Simulation summary

Calculations on hexagonal Ga2 Nb1 in P6/mmm, #191 with GGA-PBEsol yield a cell volume of 47.07 Å³ and a number of atoms in the cell of 3.